Computed values

As$_2$P (space group No. 12) by r2SCAN+rVV10 → hole density of states mass 1.2 m_e, effective density of valence states at 300 K 3.5e+19 per cm³, distance to the next valence band 0.23 eV
Te2Se (space group C2), temperature: 300 by r2SCAN+rVV10 → lattice thermal conductivity along c at 300 K by the Boltzmann equation in r2SCAN 2.85 W/(m K)